crystal & space group & functional & result \\
\hline
orthorhombic Sc5InN6 & Pmmm & GGA-PBEsol & conventional cell volume 137.2 Å³; number of formula units Z 1 \\
orthorhombic NiCdGa & Amm2 & HSE & unit-cell volume 205.2 Å³; number of formula units Z 4 \\